First-principles data

indium gallium aluminum phosphide (InGaAl4P6) (space group #1); PET-OMAD-S (machine-learned potential); cell volume V: 253.7 Å³; number of atoms in the cell: 12
AgSbS3 (space group C2/m); PBE+D3(BJ) (remark: doubtful: it relaxed to a cell whose proportions differ from the given one's by over 8%); unit cell volume (20 atoms): 459.8 Å³; volume per atom: 22.99 Å³
intermetallic Mn4VFeAl2 (space group #123); DFT (r2SCAN) (remark: doubtful); unit cell volume (Z = 1): 106.0 Å³; volume per atom: 13.25 Å³
SrHfS3 (space group R-3); r2SCAN+rVV10; volume of the conventional unit cell (hexagonal axes, 30 atoms): 750.6 Å³
Cu2MgIn2Se5 (space group Cm); DFT-LDA; volume of the unit cell (20 atoms): 482.3 Å³
intermetallic TaSn2 (space group #70); hybrid DFT (HSE06); volume of the conventional unit cell: 1064 Å³; number of formula units Z: 16
intermetallic MgTi4Pd3 (space group #123); DFT (r2SCAN); unit cell volume: 127.0 Å³; number of formula units Z: 1
NaCl-type strontium oxide; DFT (r2SCAN); volume of the unit cell: 137.4 Å³; number of formula units Z: 4; volume per atom: 17.17 Å³
intermetallic SrMgAuAg (space group #160); DFT (r2SCAN); conventional cell volume (hexagonal axes): 305.2 Å³; number of atoms in the cell: 12
lead(II) oxide (space group #19); hybrid DFT (HSE06); volume of the conventional unit cell: 331.2 Å³; number of atoms in the cell: 16
NbSi2C3 (space group I-4m2); DFT-LDA; unit-cell volume: 136.2 Å³; number of atoms in the cell: 12; volume per atom: 11.35 Å³
PbGe3 (space group P-4m2); DFT (r2SCAN); unit-cell volume: 108.5 Å³; number of atoms in the cell: 4; volume per atom: 27.12 Å³
ordered InGa0.5Al0.5O3 (space group #8); MACE-MPA-0+D3(BJ) (machine-learned potential); unit cell volume (20 atoms): 236.2 Å³
cubic Ag2O (space group Pn-3m); hybrid DFT (HSE06); cell volume V (6 atoms): 109.9 Å³; volume per atom: 18.32 Å³
intermetallic Bi2Pd (space group #139); DFT-LDA; volume of the unit cell (6 atoms): 143.3 Å³
intermetallic Mn2ZrAl (space group #225); DFT (r2SCAN); cell volume V (Z = 4): 257.9 Å³; volume per atom: 16.12 Å³
ordered Mg0.5Cd0.5Te (space group #12); DFT (PBEsol); unit cell volume: 423.6 Å³; number of atoms in the cell: 16
rubidium lead cadmium chloride (Rb2PbCdCl6) (space group #123); DFT (PBEsol); unit cell volume (Z = 1): 317.0 Å³; volume per atom: 31.70 Å³
intermetallic RhPt8Al2 (space group #12); DFT (r2SCAN); cell volume V: 325.8 Å³; number of atoms in the cell: 22; volume per atom: 14.81 Å³
iron nickel phosphide (FeNiP6) (space group #33); DFT (r2SCAN); conventional cell volume (32 atoms): 447.7 Å³; volume per atom: 13.99 Å³
YOs2GeP (space group #107); hybrid DFT (HSE06); unit cell volume: 165.7 Å³; number of formula units Z: 2
palladium platinum phosphide (PdPt2P) (space group #63); DFT (r2SCAN); unit-cell volume: 241.1 Å³; number of atoms in the cell: 16
CuRhS2 (space group P3m1); DFT (r2SCAN); conventional cell volume (Z = 1): 64.68 Å³
titanium molybdenum niobium carbide (TiMo2NbC4) (space group #25); DFT (r2SCAN); cell volume (8 atoms): 83.96 Å³
Pb7Ge2Te10 (space group #166); DFT (r2SCAN); volume of the conventional unit cell (hexagonal axes): 1895 Å³; number of formula units Z: 3; volume per atom: 33.25 Å³
yttrium zinc nickel germanide (YZnNiGe2) (space group #22); DFT (r2SCAN); volume of the conventional unit cell (20 atoms): 335.1 Å³
Zn2STe (space group #186); DFT (r2SCAN); volume of the unit cell: 189.9 Å³; number of formula units Z: 2
sodium indium tungsten fluoride (NaIn2WF8) (space group #12); r2SCAN+U; volume of the unit cell (24 atoms): 378.2 Å³; volume per atom: 15.76 Å³
cerium hexaboride (space group #221); DFT (r2SCAN); unit cell volume (7 atoms): 69.68 Å³
Sn2PbMg2Se2Te3 (space group Immm); DFT (PBEsol); cell volume V (Z = 2): 554.3 Å³
zinc-blende InP (space group F-43m); PBE+D3(BJ); volume of the conventional unit cell (Z = 4): 206.3 Å³
manganese ruthenium cobalt silicide (MnRuCoSi) (space group #216); MACE-MPA-0 (machine-learned potential); unit-cell volume: 195.2 Å³; number of atoms in the cell: 16